rubidium gadolinium manganese sulfide (RbGdMnS₃) (space group Cmcm) by r²SCAN+rVV10 => electron density of states mass 3.4 m_e, effective density of conduction states at 300 K 1.5e+20 per cm³, distance to the next conduction band of its spin 0.07 eV, hole mass 3.7 m_e, hole density of states mass 4.7 m_e, effective density of valence states at 300 K 2.6e+20 per cm³
C₈H₁₂Br₂O (space group P-1) by r²SCAN+rVV10 => electron density of states mass 5.0 m_e, effective density of conduction states at 300 K 2.8e+20 per cm³, distance to the next conduction band 0.07 eV, hole mass 6.5 m_e, hole density of states mass 9.6 m_e, effective density of valence states at 300 K 7.5e+20 per cm³
strontium bismuth indium oxide (SrBiIn₂O₆) (space group R3) by r2SCAN meta-GGA => electron density of states mass 3.8 m_e, effective density of conduction states at 300 K 1.9e+20 per cm³, distance to the next conduction band of its spin 3.02 eV, hole mass 7.5 m_e, hole density of states mass 11 m_e, effective density of valence states at 300 K 9.6e+20 per cm³
C₁₀H₈N₂O₅ (space group Ima2) by r²SCAN+rVV10 => electron density of states mass 5.0 m_e, effective density of conduction states at 300 K 2.8e+20 per cm³, distance to the next conduction band 0.41 eV, hole mass 2.6 m_e, hole density of states mass 4.0 m_e, effective density of valence states at 300 K 2e+20 per cm³
ScTiSbO₆ (space group P-31c) by r2SCAN meta-GGA => electron density of states mass 3.8 m_e, effective density of conduction states at 300 K 1.9e+20 per cm³, distance to the next conduction band 0.07 eV, hole mass 3.5 m_e, hole density of states mass 11 m_e, effective density of valence states at 300 K 9.3e+20 per cm³
defect chalcopyrite CdAl₂Te₄ by r²SCAN+rVV10 => electron density of states mass 0.46 m_e, effective density of conduction states at 300 K 7.7e+18 per cm³, distance to the next conduction band 0.27 eV, hole mass 0.81 m_e, hole density of states mass 2.1 m_e, effective density of valence states at 300 K 7.4e+19 per cm³
barium europium iridium oxide (Ba₇EuIr₂O₁₂) (space group R32) by r2SCAN meta-GGA => electron density of states mass 9.2 m_e, effective density of conduction states at 300 K 7e+20 per cm³, distance to the next conduction band of its spin 0.01 eV, hole mass 16 m_e, hole density of states mass 8.9 m_e, effective density of valence states at 300 K 6.6e+20 per cm³
potassium zirconium vanadium fluoride (KZrVF₇) (space group Pnna) by r²SCAN+U => electron density of states mass 12 m_e, effective density of conduction states at 300 K 1e+21 per cm³, distance to the next conduction band of its spin 0.00 eV, distance to the conduction bottom of the other spin 0.05 eV, hole density of states mass 40 m_e, effective density of valence states at 300 K 6.4e+21 per cm³
CoMnFe(PO₄)₃ (space group Pm) by r²SCAN+U => electron density of states mass 8.5 m_e, effective density of conduction states at 300 K 6.3e+20 per cm³, distance to the next conduction band of its spin 0.07 eV, distance to the conduction bottom of the other spin 0.13 eV, hole mass 1.9 m_e, hole density of states mass 3.5 m_e
Na₂HfGe₂O₇ (space group P-1) by r2SCAN meta-GGA => electron density of states mass 0.45 m_e, effective density of conduction states at 300 K 7.6e+18 per cm³, distance to the next conduction band 1.38 eV, hole mass 5.3 m_e, hole density of states mass 7.8 m_e, effective density of valence states at 300 K 5.4e+20 per cm³
Fr₂(NH₃)H₂ (space group Cm) by r2SCAN meta-GGA => electron density of states mass 2.3 m_e, effective density of conduction states at 300 K 8.6e+19 per cm³, distance to the next conduction band 0.37 eV, hole mass 1.2 m_e, hole density of states mass 1.4 m_e, effective density of valence states at 300 K 4e+19 per cm³
cesium terbium bromide (Cs₃Tb₂Br₉) (space group R-3c) by r²SCAN+rVV10 => electron density of states mass 4.1 m_e, effective density of conduction states at 300 K 2.1e+20 per cm³, distance to the next conduction band 0.00 eV, hole mass 2.0 m_e, hole density of states mass 1.7 m_e, effective density of valence states at 300 K 5.6e+19 per cm³
gallium neptunium chloride (GaNpCl₄) (space group R-3m) by r²SCAN+rVV10 => electron density of states mass 17 m_e, effective density of conduction states at 300 K 1.8e+21 per cm³, distance to the next conduction band of its spin 0.00 eV, distance to the conduction bottom of the other spin 0.79 eV, hole mass 4.4 m_e, hole density of states mass 2.2 m_e
barium copper tin sulfide (BaCu₂SnS₄) (space group P3₁21) by r2SCAN meta-GGA => electron density of states mass 0.17 m_e, effective density of conduction states at 300 K 1.8e+18 per cm³, distance to the next conduction band 0.74 eV, hole mass 1.2 m_e, hole density of states mass 1.4 m_e, effective density of valence states at 300 K 4.3e+19 per cm³
C₁₃H₁₀CuN₂O₆ (space group P-1) by r²SCAN+rVV10 => electron density of states mass 15 m_e, effective density of conduction states at 300 K 1.4e+21 per cm³, distance to the next conduction band of its spin 0.01 eV, distance to the conduction bottom of the other spin 0.47 eV, hole mass 17 m_e, hole density of states mass 7.5 m_e
manganese niobium oxide (MnNb₃O₆) (space group C2/m) by r²SCAN+U => electron density of states mass 3.3 m_e, effective density of conduction states at 300 K 1.5e+20 per cm³, distance to the next conduction band of its spin 0.03 eV, hole mass 2.8 m_e, hole density of states mass 4.5 m_e, effective density of valence states at 300 K 2.4e+20 per cm³